r2SCAN meta-GGA gives tetragonal samarium nickel phosphide (SmNi₂P₂) [I4/mmm] (remark: 4f levels left out) a calculated band gap of 0.00 eV.

r2SCAN+U predicts that triclinic V₂MgO₂F₆ [P1] has a calculated band gap of 1.10 eV.

HSE06 hybrid DFT gives tetragonal Nb-W compound Nb₃W₂ [I4/mmm] a calculated band gap of 0.00 eV.

MVS predicts that tetragonal lithium indium aluminum sulfide (Li₃InAl₂S₆) [I4̄] (on the lattice of Li3InAl2Se6) has a calculated band gap of 3.78 eV.